Simulation summary

Task: estimate the r²SCAN result for a (100)-oriented ScPtGe surface [#62] (PtGe termination above PtGe).
Answer: work function 4.82 eV

Q: What does r²SCAN+U+rVV10 give for CsNaVCl6 [C2]?
A: The net magnetization is 0.040 T.

Q: What does r²SCAN give for BaTaO$_{3}$ [#221]?
A: The density of electronic states at ε$_{F}$ is 0.23 per eV per atom.

Task: estimate the r²SCAN+rVV10 result for non-crystalline silicon aluminum oxide (Al/(Si+Al) = 0.18) (remark: a learned potential made the glass; this method failed its lab check; its conductivities tend to be low).
Answer: Allen–Feldman thermal conductivity κ$_{AF}$ at T = 600 K 1.14 W/(m·K)

Task: estimate the r²SCAN result for Ba$_{3}$Pd$_{7}$In$_{2}$ [#166].
Answer: abs. cross section per particle volume (small sphere in water, 400–700 nm) 19 μm²/μm³ and abs. cross section per particle volume (small sphere in water, 700–1350 nm) 6.8 μm²/μm³

Task: estimate the r²SCAN+U result for Zn$_{2}$CoPoO$_{6}$ [#15].
Answer: number of 2p electrons per oxygen atom in filled states 5.1 and oxygen 2p band centre (filled states only, valence band top at zero) -3.24 eV

Task: estimate the r²SCAN result for half-Heusler ScPdBi [F-43m].
Answer: conduction-band density-of-states effective mass 2.7 m0, 300 K effective density of conduction-band states N$_{C}$ 1.1e+20 per cm³, gap to the next-higher conduction band 0.94 eV, effective hole mass 0.32 m0, hole DOS effective mass 0.99 m0 and VB effective density of states at 300 K 2.5e+19 per cm³

Task: estimate the PET-OMat-S (machine-learned potential) result for AgW$_{3}$ [#225] (remark: without LO-TO splitting).
Answer: top zone-centre optical mode 178 1/cm

Q: What does r²SCAN+rVV10 with HSE06 band edges give for the Se vacancy in Hg$_{2}$P$_{2}$Se$_{6}$ [#15] (8f position, fractional coordinates 0.21, 0.11, 0.16, synthesis conditions most favouring the defect)?
A: The formation energy (E$_{F}$ = E$_{g}$/2) is 0.36 eV.

Q: What does modified Tersoff (force field) give for hexagonal diamond Si (sheared by +1.5% between the [1$\bar{1}$00] and [0001] axes)?
A: The lowest zone-center optical phonon frequency (negative if imaginary) is 182.4 1/cm.

Task: estimate the r²SCAN result for wurtzite BAs.
Answer: theoretical density 5.20 g/cm^3, E$_{hull}$ (compound itself excluded from the hull) 33 meV atom⁻¹ and cohesion energy 4.60 eV atom⁻¹
Measurements on BAs (F-43m) find a density of 5.22 g/cm³.

Q: What does r²SCAN give for Ba5Pt2O9 [P321]?
A: The conduction-band density-of-states effective mass is 7.6 m0, the 300 K effective density of conduction-band states N$_{C}$ is 5.2e+20 per cm³, the gap to the next-higher conduction band is 0.00 eV, the effective hole mass is 6.6 m0, the hole DOS effective mass is 7.3 m0 and the VB effective density of states at 300 K is 4.9e+20 per cm³.